First-principles data

With PBEsol+D3(BJ), we obtain for CsCaBr3 (P4/mbm) a cell volume V of 330.7 Å³, a number of formula units Z of 2 and a volume per atom of 33.07 Å³.

With LDA, we obtain for HBr (I4mm, no. 107) a cell volume V (4 atoms) of 75.55 Å³ and a volume per atom of 18.89 Å³.